Calculated properties

DFT (LDA) predicts that YTe2 (P4/nmm) has a volume of 28 A^3/atom.

DFT (r2SCAN) predicts that LaYInGa (P4mm) has a volume of 27 A^3/atom.

DFT (r2SCAN) gives Ba2MgMnO6 (Fm-3m) a volume of 13 A^3/atom.

DFT (r2SCAN) gives SrCoIn4 (Pmma) a volume of 24 A^3/atom.